Simulation summary

crystal; symmetry; theory; result
cubic KSrWNbO6; F-43m; r2SCAN; "cell volume V (40 atoms) 507.7 Å³; volume per atom 12.69 Å³"
trigonal In2B4P3Sb3; P3m1; r2SCAN; "cell volume V (Z = 1) 230.6 Å³; volume per atom 19.22 Å³"
Pb2Nb2O3(SeO3)4; C2/c; HSEsol; cell volume V (92 atoms) 1408 Å³
cubic NdRuO3; Pm-3m; SevenNet-0 (machine-learned potential); "cell volume V 62.39 Å³; number of atoms in the cell 5"
B2 TiZn; Pm-3m; SevenNet-l3i5 (machine-learned potential); "cell volume V 31.18 Å³; number of atoms in the cell 2"
rhombohedral B5P2Bi2Sb; R3m; r²SCAN+D3(BJ); "cell volume V (hexagonal axes) 485.0 Å³; number of formula units Z 3; volume per atom 16.17 Å³"
cubic Sn5Si3; P-43m; GFN1-xTB (tight binding); "cell volume V 231.5 Å³; number of formula units Z 1"
hexagonal Ga4GeC4; P63mc; r2SCAN; "cell volume V (18 atoms) 220.7 Å³; volume per atom 12.26 Å³"